DFT results

Task: estimate the r2SCAN+rVV10 result for C32H24N2O2 (#5).
Answer: energy above the hull (EAH) 196 meV atom⁻¹, cohesive energy Ec 5.34 eV atom⁻¹ and ρ 1.34 g/cc

Q: What does DFT (r2SCAN) give for Al2Sc5Sb (#140)?
A: The E_form is -0.56 eV atom⁻¹.